First-principles data

| Crystal | Symmetry | Case | Method | Remark | Result |
|---|---|---|---|---|---|
| GeS2 | P42/nmc | (001) surface, ending in S over Ge, from the bulk band edges | r2SCAN+rVV10 | - | surface ionization energy 6.0 eV |
| Ag1 Bi1 P2 Se6 | - | nanosheet | DFT-LDA | doubtful | ionization potential 5.9 eV |
| As2 O8 Sr3(0001) surface | #166 | outermost layer Sr, subsurface 3 O, from the bulk band edges | r²SCAN | - | surface ionization energy 4.9 eV |
| rhombohedral CoZrF₆(01-12) surface | - | outermost layer half a plane of F, subsurface 2 F and CoZr, from the bulk band edges | HSE | - | surface ionization energy 8.6 eV |
| In2 Se1 Te3 Zn1(001) surface | #1 | outermost layer half a plane of In, subsurface Te, from the bulk band edges | r2SCAN+rVV10 | - | surface ionization energy 5.4 eV |
| Ca2 Ni1 O6 Pt1(001) surface | #12 | outermost layer half a plane of Ni, subsurface O, from the bulk band edges | HSE | - | surface ionization energy 5.6 eV |
| half-Heusler TiIrAs(110) surface | - | 10.4 Å thick film | HSE | - | surface ionization energy 4.4 eV |
| Ba1 Mn1 O7 P2(001) surface | #2 | outermost layer BaO, subsurface PO₂, from the bulk band edges | r2SCAN+U | - | surface ionization energy 5.3 eV |
| Cs2 Mn1 Sn1 Te4(001) surface | #70 | 19.0 Å thick film | HISS | - | surface ionization energy 5.0 eV |
| Mn2 O4 Si1(100) surface | #62 | - | r2SCAN+U | - | surface ionization energy 4.5 eV |
| B-type AlP₃O₉(100) surface | #14 | outermost layer 2 O, subsurface Al, from the bulk band edges | HSE | - | surface ionization energy 9.2 eV |
| Cs1 La1 O12 P4(001) surface | #4 | outermost layer O (out of PO), subsurface P (out of PO) and O, from the bulk band edges | r²SCAN | - | surface ionization energy 8.5 eV |